DFT results

formula	space group	method	result
RbNaH2O2	Pm	LDA	unit cell volume 85.20 Å³; number of formula units Z 1
barium indium silicide Ba2In3Si	Amm2	PET-OMat-S (machine-learned potential)	conventional cell volume 409.1 Å³; number of formula units Z 2; volume per atom 34.09 Å³
MgSiPAs	I2_12_12_1	PET-MAD-S 1.6 (machine-learned potential)	unit cell volume (16 atoms) 354.6 Å³
zirconium tin oxide ZrSnO4	Pnc2	PBE	cell volume (12 atoms) 150.8 Å³
Au (gold)	Fm-3m	PBEsol	volume of the conventional unit cell (4 atoms) 69.03 Å³
WMo3S3Se5	P3m1	PBE+D3(BJ)	volume of the unit cell 225.4 Å³; number of formula units Z 1; volume per atom 18.79 Å³
ZnPb3S3Se	Amm2	r2SCAN	unit cell volume 400.6 Å³; number of formula units Z 2
scandium titanium nitride ScTiN2	P4/nmm	r2SCAN	cell volume V 165.6 Å³; number of formula units Z 4
Hf-Ti-Zn compound HfTi2Zn3	P-3m1	PET-OMat-S (machine-learned potential)	unit cell volume (6 atoms) 98.56 Å³
rock-salt cesium bromide	-	LDA	unit-cell volume (Z = 4) 346.6 Å³
La-Ni-Bi compound La2NiBi	Pnma	r2SCAN+rVV10	volume of the conventional unit cell 459.2 Å³; number of atoms in the cell 16
CuGaO2 (copper gallium oxide)	P4/mmm	PBE	unit cell volume (Z = 1) 41.72 Å³; volume per atom 10.43 Å³
Ca-Cu-Ga compound Ca6CuGa5	Cmmm	r2SCAN	conventional cell volume (Z = 2) 574.1 Å³
ZrGeO4 (zirconium germanate)	P4/nbm	PBE+U+D3(BJ)-ATM	volume of the unit cell (12 atoms) 125.3 Å³
Pt-Ir-Pd-Ni compound Pt3Ir2PdNi6	Pmm2	PET-OMat-S (machine-learned potential)	unit cell volume 157.5 Å³; number of formula units Z 1; volume per atom 13.13 Å³
wurtzite gallium phosphide	P6_3mc	PBEsol	cell volume (4 atoms) 81.42 Å³
Hf-V-In compound Hf2VIn	P4/mmm	r2SCAN	conventional cell volume 78.52 Å³; number of atoms in the cell 4
lanthanum ruthenium aluminum boride LaRu2Al2B	P4/mmm	r2SCAN	cell volume 100.8 Å³; number of atoms in the cell 6
Al4Ga4P5As3	Pmm2	PET-OMat-S (machine-learned potential)	unit cell volume 349.9 Å³; number of atoms in the cell 16
KMgWNbO6	F-43m	PBE	conventional cell volume (Z = 4) 504.2 Å³
calcium platinum oxide Ca2Pt3O8	R-3m	r2SCAN	volume of the unit cell (hexagonal axes) 515.2 Å³; number of atoms in the cell 39
BaCr3B4O12	R32	r2SCAN+U	cell volume (hexagonal axes, 60 atoms) 613.2 Å³
padmaite (PdBiSe)	-	r2SCAN+rVV10	volume of the conventional unit cell 269.9 Å³; number of atoms in the cell 12
BaSrAu	C2/m	r2SCAN+rVV10	unit cell volume (12 atoms) 541.1 Å³
SnO2 (tin dioxide)	P4_2/nmc	r2SCAN	cell volume V (Z = 2) 68.40 Å³
MgRb2GeCl6	Fm-3m	r2SCAN+rVV10	unit-cell volume (40 atoms) 1059 Å³
NiAs-type vanadium monotelluride	P6_3/mmc	HSE06	volume of the unit cell 92.92 Å³; number of formula units Z 2; volume per atom 23.23 Å³
barium palladium copper phosphide Ba2PdCuP2	P-6m2	SevenNet-0 (machine-learned potential)	conventional cell volume 147.7 Å³; number of formula units Z 1
Ca5In2O6	R-3m	r2SCAN	volume of the conventional unit cell (hexagonal axes, Z = 3) 600.6 Å³; volume per atom 15.40 Å³
Y-Ru-Ga compound YRuGa5	P4/mmm	LDA	unit cell volume 120.1 Å³; number of atoms in the cell 7; volume per atom 17.15 Å³
InO	Immm	PBEsol	unit-cell volume (Z = 4) 144.0 Å³
beryllium aluminum fluoride Be2AlF7	P312	r2SCAN	cell volume 115.9 Å³; number of formula units Z 1; volume per atom 11.59 Å³